Calculated properties

[derived from diffusion Monte Carlo on cohesion (with LDA's fixed nodes) and from the RPA on formation and cohesion (on r2SCAN's orbitals)] BaSrSiSe4 (P21/m): RPA underestimate of E_coh = 0.26 eV per atom
[derived from diffusion Monte Carlo on cohesion (with LDA's fixed nodes) and from the RPA on formation and cohesion (on r2SCAN's orbitals)] C₂SF₆ (P2₁/m): RPA underestimate of E_coh = 0.33 eV per atom